DFT results

Q: What does r²SCAN+U give for MgFeRhO4 [P4122] (300 K)?
A: The force from third-order IFCs as % of that from second-order IFCs at classical thermal displacements is 16, the percentage contribution of four-phonon processes to the scattering of heat-carrying phonons is 3 and the coherence contribution to lattice thermal conductivity in percent is 2.

Q: What does r²SCAN+U give for AlWO4 [Cmmm] (600 K)?
A: The force from third-order IFCs as % of that from second-order IFCs at classical thermal displacements is 19, the percentage contribution of four-phonon processes to the scattering of heat-carrying phonons is 9 and the coherence contribution to lattice thermal conductivity in percent is 7.

Task: estimate the r²SCAN+U result for ZnCoGeO4 [P4122] (at 600 K).
Answer: force from third-order IFCs as % of that from second-order IFCs at classical thermal displacements 20, percentage contribution of four-phonon processes to the scattering of heat-carrying phonons 7 and coherence contribution to lattice thermal conductivity in percent 10

Task: estimate the r²SCAN+rVV10 result for TlHgAsS3 [Cmce] (300 K).
Answer: force from third-order IFCs as % of that from second-order IFCs at classical thermal displacements 20, percentage contribution of four-phonon processes to the scattering of heat-carrying phonons 28 and coherence contribution to lattice thermal conductivity in percent 26

Task: estimate the r²SCAN+rVV10 result for tetragonal TlInSe2 (300 K).
Answer: force from third-order IFCs as % of that from second-order IFCs at classical thermal displacements 21, percentage contribution of four-phonon processes to the scattering of heat-carrying phonons 33 and coherence contribution to lattice thermal conductivity in percent 12

Q: What does r²SCAN+rVV10 give for Cs4BiSbCl12 [I41/amd] (at 300 K)?
A: The force from third-order IFCs as % of that from second-order IFCs at classical thermal displacements is 24, the percentage contribution of four-phonon processes to the scattering of heat-carrying phonons is 12 and the coherence contribution to lattice thermal conductivity in percent is 37.

Q: What does r²SCAN give for SrVO2(PO4) [P21/c] (at 600 K)?
A: The force from third-order IFCs as % of that from second-order IFCs at classical thermal displacements is 20, the percentage contribution of four-phonon processes to the scattering of heat-carrying phonons is 16 and the coherence contribution to lattice thermal conductivity in percent is 40.

Q: What does r²SCAN give for AgZn2GaSe4 [Pm] (300 K)?
A: The force from third-order IFCs as % of that from second-order IFCs at classical thermal displacements is 22, the percentage contribution of four-phonon processes to the scattering of heat-carrying phonons is 23 and the coherence contribution to lattice thermal conductivity in percent is 8.

Task: estimate the r²SCAN result for Al(SeO4)F [C2/c] (300 K).
Answer: force from third-order IFCs as % of that from second-order IFCs at classical thermal displacements 14, percentage contribution of four-phonon processes to the scattering of heat-carrying phonons 19 and coherence contribution to lattice thermal conductivity in percent 6

Q: What does r²SCAN give for SrAl2SiO3N2 [P212121] (at 300 K)?
A: The force from third-order IFCs as % of that from second-order IFCs at classical thermal displacements is 13, the percentage contribution of four-phonon processes to the scattering of heat-carrying phonons is 12 and the coherence contribution to lattice thermal conductivity in percent is 24.

Task: estimate the r²SCAN result for CaGeO3 perovskite [Pnma] (300 K).
Answer: force from third-order IFCs as % of that from second-order IFCs at classical thermal displacements 14, percentage contribution of four-phonon processes to the scattering of heat-carrying phonons 7 and coherence contribution to lattice thermal conductivity in percent 9

Task: estimate the r²SCAN+rVV10 result for K2CuVS4 [Fddd] (300 K).
Answer: force from third-order IFCs as % of that from second-order IFCs at classical thermal displacements 20, percentage contribution of four-phonon processes to the scattering of heat-carrying phonons 18 and coherence contribution to lattice thermal conductivity in percent 14